Simulation summary

## P0.9La0.1O2.4/GaN insulator-semiconductor interface
r2SCAN with hybrid band edges results
remark: a learned potential made the glass; this method failed a lab check: barrier for electrons
conduction-band offset ΔEc (P0.9La0.1O2.4 relative to GaN): 5.162 eV

## hexagonal Ti(0001)/tetragonal BPO4(100) contact
r2SCAN+rVV10 with HSE06 band edges results
remark: this method failed a lab check: a barrier's change between two metals on one substrate
n-type barrier height: 3.31 eV
p-type barrier height: 6.33 eV

## TiSi2 contact on AlAs(110)
r2SCAN with HSE06 band edges results
remark: this method failed a lab check: a barrier's change between two contacts on one III–V crystal; this method failed a lab check: a barrier's change between two nitrides or other such compounds on Si or Ge
n-type barrier height: 0.876 eV
p-type barrier height: 1.12 eV

## ZrN contact on H-terminated diamond(100)
r2SCAN with HSE06 band edges results
remark: this method failed its lab check
n-type barrier height: 2.92 eV
p-type barrier height: 2.38 eV

## C2/m NbAs2(001) on Pbcn AlTaO4(010)
r2SCAN+rVV10 with HSE06 band edges results
remark: this method failed a lab check: a barrier's change between two metals on one substrate
n-type barrier height: 0.68 eV
p-type barrier height: 4.30 eV

## hexagonal Hf(0001)/monoclinic V2O5(001) contact
r2SCAN+rVV10 with HSE06 band edges results
remark: this method failed a lab check: a barrier's change between two metals on one substrate
n-type barrier height: 0.22 eV
p-type barrier height: 2.61 eV

## Ir(001) deposited on V2O5(001)
r2SCAN+rVV10 with HSE06 band edges results
n-type barrier height: 0.462 eV

## ScH2 contact on GaAs(110)
r2SCAN with HSE06 band edges results
remark: this method failed its lab check
n-type barrier height: 0.59 eV
p-type barrier height: 0.63 eV

## Bi contact on Si(100)
r2SCAN with HSE06 band edges results
n-type barrier height: 0.581 eV
p-type barrier height: 0.538 eV

## Pd2B on AlN(000-1)
r2SCAN with HSE06 band edges results
remark: this method failed its lab check
n-type barrier height: 2.38 eV
p-type barrier height: 3.23 eV

## Sc contact on InAlAs2(110)
r2SCAN with HSE06 band edges results
remark: this method failed a lab check: a barrier's change between two contacts on one III–V crystal; this method failed a lab check: a barrier's change between two nitrides or other such compounds on Si or Ge
n-type barrier height: 0.33 eV
p-type barrier height: 1.03 eV

## TiN(001) on LaInO3(001) (orthorhombic perovskite structure)
r2SCAN+rVV10 with HSE06 band edges results
n-type barrier height: 0.73 eV

## orthorhombic SrSn(111)/cubic SrTiO3(110) contact
r2SCAN+rVV10 with HSE06 band edges results
remark: this method failed a lab check: a barrier's change between two metals on one substrate
n-type barrier height: 0.09 eV
p-type barrier height: 3.25 eV

## bcc Cr(100)/tetragonal Cu2HgSiTe4(001) contact
r2SCAN+rVV10 with HSE06 band edges results
remark: this method failed a lab check: a barrier's change between two metals on one substrate
n-type barrier height: 0.60 eV
p-type barrier height: 0.09 eV

## Dy0.9Al0.1O1.5/GaN insulator-semiconductor interface
r2SCAN with hybrid band edges results
remark: a learned potential made the glass; this method failed a lab check: barrier for electrons; 4f levels left out
conduction-band offset ΔEc (Dy0.9Al0.1O1.5 relative to GaN): 1.341 eV

## Mo(110) on LaOBr(001) (matlockite structure)
r2SCAN+rVV10 with HSE06 band edges results
n-type barrier height: 1.21 eV